Within DFT-r2SCAN, SnCdCs2O4 [I-4] is found to have a 5p orbital population per Cs atom (occupied states) of 5.9, a DOS-weighted average of E − E_VBM over occupied Cs 5p states of -7.03 eV, a 4d orbital population per Cd atom (occupied states) of 10, a DOS-weighted average of E − E_VBM over occupied Cd 4d states of -6.16 eV, a 5s orbital population per Sn atom (occupied states) of 0.6 and a DOS-weighted average of E − E_VBM over occupied Sn 5s states of -5.22 eV.